First-principles data

compound & space group & method & result \\
\hline
cubic zirconium(III) nitride & - & PBE & volume of the unit cell (8 atoms) 96.32 Å³ \\
TaMo2CrN2 & P4mm & r²SCAN & volume of the unit cell 71.30 Å³; number of formula units Z 1 \\
dipotassium ditungstate & P21/c, no. 14 & r²SCAN & volume of the unit cell 321.4 Å³; number of atoms in the cell 22 \\
PYZr & Fmmm, no. 69 & HSE06 & volume of the unit cell 495.6 Å³; number of atoms in the cell 24; volume per atom 20.65 Å³ \\